r2SCAN+DMFT at 600 K with a fixed double counting gives FeCo3B4 in Pm (remark: with mostly assumed scattering) a κel (DMFT, PM phase, T = 600 K) of 7.5 W/m·K.